Simulation summary

Q: What does r2SCAN meta-GGA give for Al3La2Pt (No. 166)?
A: The real dielectric function ε1(633 nm) is -6.4 and the imaginary part of the dielectric function at 633 nm is 23.

Q: What does r2SCAN meta-GGA give for Mo3TaW2 (No. 123)?
A: The real dielectric function ε1(633 nm) is -2.0 and the imaginary part of the dielectric function at 633 nm is 23.